Simulation summary

tetragonal TiNi₄ in I4/m / rev-vdW-DF2 / unit cell volume (Z = 2) 114.2 Å³
cubic ZrAgCuSn in F-43m / PBEsol / unit cell volume 284.4 Å³ / number of atoms in the cell 16
monoclinic NaTl₃Cu₄Te₂O₁₂ in C2/m / r2SCAN / unit cell volume (44 atoms) 617.3 Å³
HfSnS4 in P-4m2 / PBEsol / unit cell volume 124.9 Å³ / number of atoms in the cell 6
orthorhombic bismuth tetrathiophosphate (BiPS₄) in Ibca / SCAN / unit cell volume 2362 Å³ / number of formula units Z 16
triclinic aluminium tantalate (AlTaO₄) in P1 / r2SCAN / unit cell volume (Z = 4) 299.2 Å³ / volume per atom 12.47 Å³
Ir3InGa2 in P4/mmm / r2SCAN / unit cell volume 88.98 Å³ / number of formula units Z 1 / volume per atom 14.83 Å³
trirutile cobalt(II) tantalate / HSE06 / unit cell volume (18 atoms) 206.1 Å³
tetragonal BaMg₂CdIn in I4mm / r2SCAN / unit cell volume 297.3 Å³ / number of atoms in the cell 10
orthorhombic NaLi₃Pb₂ in Pnma / r2SCAN / unit cell volume (24 atoms) 553.2 Å³
orthorhombic CdY₂O₄ in Cmcm / vdW-DF-cx / unit cell volume (28 atoms) 387.2 Å³
monoclinic Zr₂Pd₄Al₃ in C2/m / r2SCAN / unit cell volume (18 atoms) 301.9 Å³ / volume per atom 16.77 Å³
orthorhombic disodium acetylide (NaC) in Immm / r2SCAN / unit cell volume (8 atoms) 140.7 Å³ / volume per atom 17.59 Å³
cubic LiPtAl₂ in Fm-3m / r²SCAN+rVV10 / unit cell volume (16 atoms) 219.8 Å³
BaAgSb2 in P4/nmm / r2SCAN / unit cell volume (Z = 2) 249.2 Å³
orthorhombic RaBaPb in Pnma / r²SCAN+rVV10 / unit cell volume 553.8 Å³ / number of formula units Z 4
monoclinic Rb₆TaNbSe₆Te₂ in Cm / HSE06 / unit cell volume 1250 Å³ / number of atoms in the cell 32
hexagonal BaAg₃Al₂ in P6/mmm / r2SCAN / unit cell volume (Z = 1) 131.2 Å³
BaSrTa2N2S4 in I4mm / r²SCAN+rVV10 / unit cell volume (20 atoms) 400.9 Å³ / volume per atom 20.05 Å³
orthorhombic TaNb₅As₆ in Amm2 / PBEsol / unit cell volume 411.1 Å³ / number of formula units Z 2
tetragonal Ni₂CuAuSn₈ in I4/mmm / PET-OMat-S (machine-learned potential) / unit cell volume 545.3 Å³ / number of formula units Z 2
SiC in Imm2 / PBEsol / unit cell volume 219.6 Å³ / number of atoms in the cell 20
orthorhombic BaSrZr₂O₆ in Pmm2 / SevenNet-0 (machine-learned potential) / unit cell volume 151.3 Å³ / number of atoms in the cell 10 / volume per atom 15.13 Å³
alpha-ditantalum carbide / MACE-MPA-0 (machine-learned potential) / unit cell volume 41.45 Å³ / number of atoms in the cell 3